Within DFT (r2SCAN), MgCo6P4 (space group P-6m2) is found to have a convex hull distance ΔE$_{hull}$ of 0.0 meV per atom, an atomisation energy per atom of 4.50 eV per atom, a DOS(E$_{F}$) of 0.40 per eV per atom, a bare linear specific-heat coefficient γ$_{b}$ of 10.3 mJ/(mol K²) and a D$_{calc}$ of 6.78 g/cm³.